{"compound": "Sn4C2TeSe", "space_group": "P-6m2", "method": "MS1", "unit cell volume [Å³]": 161.2, "number of formula units Z": 1, "volume per atom [Å³]": 20.15}
{"compound": "AlB2-type MnB₂", "method": "r2SCAN", "unit cell volume (Z = 1) [Å³]": 23.61}
{"compound": "B5N2P2As", "space_group": "I-4m2", "method": "GFN1-xTB (tight binding)", "unit cell volume (Z = 2) [Å³]": 194.9}
{"compound": "FeMnNb₂", "space_group": "#123", "method": "PBEsol", "unit cell volume [Å³]": 55.39, "number of formula units Z": 1, "volume per atom [Å³]": 13.85}
{"compound": "AlGa₃Y₃", "space_group": "#63", "method": "r2SCAN", "unit cell volume (Z = 4) [Å³]": 626.1, "volume per atom [Å³]": 22.36}
{"compound": "ZnNi₂₇Si₂₆", "space_group": "#221", "method": "r2SCAN", "unit cell volume [Å³]": 590.8, "number of formula units Z": 1}
{"compound": "CrN", "space_group": "#194", "method": "MACE-MPA-0 (machine-learned potential)", "unit cell volume (Z = 4) [Å³]": 65.02}
{"compound": "CaCu5-type Ni₅La", "space_group": "#191", "method": "SevenNet-0 (machine-learned potential)", "unit cell volume [Å³]": 85.24, "number of atoms in the cell": 6}
{"compound": "Co₆MoNb", "space_group": "#187", "method": "PBE", "unit cell volume [Å³]": 93.90, "number of formula units Z": 1}
{"compound": "CuBaP", "space_group": "#198", "method": "r2SCAN", "unit cell volume [Å³]": 276.6, "number of atoms in the cell": 12}
{"compound": "BiRuNb", "space_group": "#216", "method": "OFR2", "unit cell volume (12 atoms) [Å³]": 243.4}
{"compound": "Janus SnSSe", "space_group": "#156", "method": "PBEsol+D3(BJ)", "unit cell volume (3 atoms) [Å³]": 67.40}
{"compound": "Co₇LuCa₂P₃", "space_group": "#119", "method": "PBEsol", "unit cell volume [Å³]": 361.1, "number of formula units Z": 2}
{"compound": "filled skutterudite Os₄LaSb₁₂", "method": "r²SCAN0", "unit cell volume [Å³]": 800.4, "number of atoms in the cell": 34}
{"compound": "Sr5CaCd4", "space_group": "P4/mmm", "method": "PBEsol", "unit cell volume [Å³]": 343.7, "number of formula units Z": 1}
{"compound": "InMg₄SbTe₄", "space_group": "#44", "method": "HSE06", "unit cell volume [Å³]": 684.2, "number of atoms in the cell": 20}
{"compound": "ordered W₀.₇₅Mo₀.₂₅", "space_group": "#225", "method": "r2SCAN", "unit cell volume [Å³]": 253.1, "number of atoms in the cell": 16, "volume per atom [Å³]": 15.82}
{"compound": "CuV", "space_group": "#65", "method": "PBEsol", "unit cell volume (8 atoms) [Å³]": 98.14, "volume per atom [Å³]": 12.27}
{"compound": "Cu₁₅LiB₁₆OSe₃₁", "space_group": "#1", "method": "r²SCANh", "unit cell volume [Å³]": 1066, "number of formula units Z": 1, "volume per atom [Å³]": 16.66}
{"compound": "ZnSnSi2O7", "space_group": "C2", "method": "PBE", "unit cell volume [Å³]": 257.3, "number of formula units Z": 2}
{"compound": "BaTeSe₂", "space_group": "#99", "method": "LDA", "unit cell volume [Å³]": 117.9, "number of formula units Z": 1, "volume per atom [Å³]": 29.47}
{"compound": "Fe₄Ca₄P₄CN₃", "space_group": "#107", "method": "r²SCAN+rVV10", "unit cell volume [Å³]": 429.0, "number of formula units Z": 2, "volume per atom [Å³]": 13.41}
{"compound": "SrGaTaSe5", "space_group": "C2/c", "method": "r2SCAN", "unit cell volume (32 atoms) [Å³]": 858.3}
{"compound": "rock-salt NaBr", "method": "PBE+D3(BJ)", "unit cell volume [Å³]": 205.0, "number of formula units Z": 4}